Simulation summary

With r2SCAN+D3(BJ), we obtain for Hg8S5Te3 (P3m1) a cell volume of 462.2 Å³, a number of formula units Z of 1 and a volume per atom of 28.89 Å³.

With r2SCAN, we obtain for La3NiO4 (Cmmm) a unit-cell volume (Z = 4) of 658.6 Å³.

Calculations on CsHgSb (P63/mmc) with optB86b-vdW yield a volume of the conventional unit cell (6 atoms) of 239.2 Å³.

With optB86b-vdW, we obtain for Sr2TiOsO6 (Fm-3m) a volume of the conventional unit cell (40 atoms) of 487.9 Å³.

With TPSS, we obtain for PdAu (Pm-3m) a cell volume of 32.39 Å³, a number of atoms in the cell of 2 and a volume per atom of 16.20 Å³.

With r2SCAN, we obtain for ordered Sn0.5Ge0.5Te (R-3m) a volume of the unit cell (hexagonal axes, 12 atoms) of 352.6 Å³.

Calculations on Ta2Nb3N5 (P-6m2) with PET-OMat-S (machine-learned potential) yield a unit cell volume of 110.4 Å³, a number of formula units Z of 1 and a volume per atom of 11.04 Å³.

Calculations on Au2AgPdIn2 (P-4m2) with PET-OMat-S (machine-learned potential) yield a cell volume of 132.2 Å³ and a number of formula units Z of 1.

Calculations on In2NAs (R3m) with PBE yield a volume of the unit cell (hexagonal axes, Z = 3) of 267.5 Å³.

Calculations on AlWReO8 (P2/m) with r2SCAN yield a volume of the unit cell of 324.9 Å³ and a number of formula units Z of 2.

With PET-OMAD-S (machine-learned potential), we obtain for InBi (I4/m) a unit cell volume (16 atoms) of 468.0 Å³.

With r2SCAN, we obtain for K3NaMg2F9 (P-3m1) a cell volume (15 atoms) of 204.9 Å³ and a volume per atom of 13.66 Å³.